Within r²SCAN+rVV10, CsCuHfSe2S in Cmcm is found to have an electron mass parallel to the a-axis of 0.22 m_e, an electron effective mass along c of 3.5 m_e and an effective electron mass in the b direction of 12 m_e. Mg4Ru5P2 in Pbam was studied in r²SCAN, where its Drude plasma energy ħΩ_p equals 3.63 eV, its square root of the mean-square Fermi velocity equals 3.94 ×10⁵ m/s, its ρ0λ product equals 16.2 ×10⁻¹⁶ Ω m², its smallest principal plasma frequency equals 2.26 eV, its largest intraband plasma frequency equals 4.56 eV and its ρ0λ along the best axis equals 10.5 ×10⁻¹⁶ Ω m². Within r²SCANh, PtSbAs in Pca21 is found to have a calculated electronic band gap of 0.49 eV. cubic MnZrF6 (+0.5% biaxial strain in the (001) plane) was studied in HSE06+BSE, where its binding energy of the lowest zero-momentum exciton equals 1.852 eV and its 589 nm refractive index with excitonic contributions included equals 1.439.